Simulation summary

At the DFT-LDA level, In2B3As2Sb3 [Imm2, #44] shows a unit cell volume (20 atoms) of 430.9 Å³. At the HSE06 hybrid DFT level, cubic rubidium borohydride [F-43m, #216] shows a cell volume of 341.3 Å³, a number of formula units Z of 4 and a volume per atom of 14.22 Å³. At the r2SCAN meta-GGA level, the magnesium hafnium tungsten oxide MgHfWO6 [P312, #149] shows a unit cell volume of 101.4 Å³ and a number of formula units Z of 1. According to PET-OMAD-S (machine-learned potential), the Al-Zr-Zn compound AlZrZn2 [Amm2, #38] has a cell volume of 132.1 Å³, a number of atoms in the cell of 8 and a volume per atom of 16.51 Å³. At the r2SCAN meta-GGA level, the vanadium tin carbide V3SnC [Cmcm, #63] shows a volume of the conventional unit cell of 272.2 Å³ and a number of atoms in the cell of 20. According to DFT (PBE), CuBiOTe [P4/nmm, #129] has a unit cell volume of 160.5 Å³, a number of atoms in the cell of 8 and a volume per atom of 20.06 Å³. According to PET-OMat-S (machine-learned potential), MgPtGa [P63/mmc] has a unit cell volume (Z = 2) of 99.85 Å³. At the HSE06+D3(BJ) level, LaCl2I [R-3m, #166] shows a unit cell volume (hexagonal axes, Z = 6) of 701.8 Å³. At the vdW-DF-cx level, the Mg-Cu-Ga compound MgCu2Ga [P4/mmm, #123] shows a cell volume V of 57.01 Å³ and a number of atoms in the cell of 4. At the DFT-LDA level, carbon dioxide [C2/c, #15] shows a unit cell volume (24 atoms) of 178.5 Å³ and a volume per atom of 7.437 Å³. At the r2SCAN meta-GGA level, the Ru-Co compound RuCo5 [P-62m, #189] (remark: doubtful) shows a volume of the conventional unit cell (6 atoms) of 68.06 Å³. According to DFT-LDA, 2H-TaS2 [P63/mmc] has a volume of the unit cell (Z = 2) of 109.0 Å³ and a volume per atom of 18.16 Å³. At the vdW-DF level, HfPd2O6 [P-31m] shows a volume of the conventional unit cell of 106.5 Å³ and a number of formula units Z of 1. According to PBE0, Pd3P2S8 [P-3m1] has a volume of the unit cell of 333.6 Å³ and a number of formula units Z of 1. According to r2SCAN meta-GGA, Li2FeI4 [Pnma] has a unit cell volume of 906.6 Å³ and a number of formula units Z of 4. At the DFT-LDA level, Rb5RhSeO2 [P4/mmm, #123] shows a unit-cell volume (9 atoms) of 267.0 Å³.